Simulation summary

## Ga6 Hf1 Mn6 (Imm2, orthorhombic)
r²SCAN results
V/N: 15.0 A^3/atom

## Ba3Hf2O7 (I4/mmm), +1.5% biaxial strain in the (100) plane
GGA-PBEsol results
V/N: 15.9 A^3/atom

## CaLa2ScSe4 (P2/m)
r2SCAN+rVV10 results
V/N: 25.3 A^3/atom

## Ti3P-type Ta3Si
r²SCAN results
V/N: 16.8 A^3/atom